First-principles data

Calculations on CdHg3Se6Zn2 (Cm) with Stillinger-Weber (force field) yield a volume of the conventional unit cell (Z = 2) of 626.4 Å³ and a volume per atom of 26.10 Å³. Calculations on GeMg3Te4 (I-42m) with r2SCAN+rVV10 yield a volume of the conventional unit cell of 550.4 Å³ and a number of formula units Z of 2. With r2SCAN+rVV10, we obtain for F2HP (Cmc21) a volume of the conventional unit cell (16 atoms) of 230.7 Å³. Calculations on CuGa2Sc (Cmcm) with HSE12 yield a volume of the conventional unit cell (16 atoms) of 257.9 Å³. With DFT-PBEsol, we obtain for CdMg3O6Zn2 (Cm) a volume of the conventional unit cell (24 atoms) of 303.6 Å³. With DFT-r2SCAN, we obtain for GeNi2Zn2 (P-3m1) a volume of the conventional unit cell (5 atoms) of 67.25 Å³ and a volume per atom of 13.45 Å³. Calculations on HfZrS4 (Cm) with rev-vdW-DF2 yield a volume of the conventional unit cell (24 atoms) of 539.7 Å³ and a volume per atom of 22.49 Å³. With DFT-r2SCAN, we obtain for Al4SSe5 (C2/m) a volume of the conventional unit cell of 412.8 Å³, a number of formula units Z of 2 and a volume per atom of 20.64 Å³. With DFT-r2SCAN, we obtain for AlAuCoTi (F-43m) a volume of the conventional unit cell of 236.0 Å³, a number of atoms in the cell of 16 and a volume per atom of 14.75 Å³. Calculations on Cs2CuI6Mn (I4/mmm) with r2SCAN+rVV10 yield a volume of the conventional unit cell of 738.6 Å³, a number of atoms in the cell of 20 and a volume per atom of 36.93 Å³. Calculations on PdSiY (P4/nmm) with DFT-r2SCAN yield a volume of the conventional unit cell of 117.1 Å³ and a number of formula units Z of 2. With DFT-r2SCAN, we obtain for GeRuSm (Pnma) a volume of the conventional unit cell (12 atoms) of 231.4 Å³.